DFT results

Nb3VMn2 (P4/mmm) by DFT-r2SCAN -> energy above hull 111 meV/atom, cohesive energy 5.04 eV/atom, states at Fermi level 0.56 per eV per atom, unenhanced Sommerfeld coefficient 7.86 mJ/(mol K²), density 8.28 g/cm³
Cs2MgCl4 (Pnma) by r2SCAN+rVV10 -> isochoric heat capacity (50 K) 93.1 J/(mol K), isochoric heat capacity (100 K) 130.2 J/(mol K), isochoric heat capacity (200 K) 156.1 J/(mol K), isochoric heat capacity (298 K) 165.2 J/(mol K), isochoric heat capacity (600 K) 172.2 J/(mol K), isochoric heat capacity (1000 K) 173.6 J/(mol K)
Ba2AlBiO6 (Fm-3m) by DFT-PBEsol -> mean linear thermal expansion coefficient at 300 K 12.65 10⁻⁶/K, mean Grüneisen parameter at 300 K 2.043, heat capacity at constant pressure at 300 K 214.3 J/(mol K), entropy at 298.15 K 241.7 J/(mol K)
YPd4 (I4/m) by DFT-r2SCAN -> energy above hull 61 meV/atom, cohesive energy 4.75 eV/atom, states at Fermi level 0.44 per eV per atom, unenhanced Sommerfeld coefficient 5.20 mJ/(mol K²), density 10.11 g/cm³
Sr3ScInSb4 (Pnnm) by PET-MAD, harmonic, on a structure that the potential relaxed and DFT didn't -> ratio of the lowest phonon gap's upper edge to its lower (1 if there is no gap) by a learned potential 1.04, zero-point energy by a learned potential 20.5 meV per atom, vibrational entropy at 298 K by a learned potential 389.7 J/(mol K)
Pd2RhS4 (Imma) by DFT-r2SCAN -> energy above hull 69 meV/atom, cohesive energy 4.08 eV/atom, states at Fermi level 0.57 per eV per atom, unenhanced Sommerfeld coefficient 9.38 mJ/(mol K²), density 5.95 g/cm³
Ba2Ta2TeO10 (Pbca) by DFT-r2SCAN -> vibrational entropy (50 K) 34 J/(mol K), vibrational entropy (100 K) 102 J/(mol K), vibrational entropy (200 K) 226 J/(mol K), vibrational entropy (298 K) 330 J/(mol K), vibrational entropy (600 K) 554 J/(mol K), vibrational entropy (1000 K) 735 J/(mol K)
LaAg4In8 (I4/mmm) by DFT-r2SCAN -> energy above hull 36 meV/atom, cohesive energy 2.86 eV/atom, states at Fermi level 0.36 per eV per atom, unenhanced Sommerfeld coefficient 10.9 mJ/(mol K²), density 8.36 g/cm³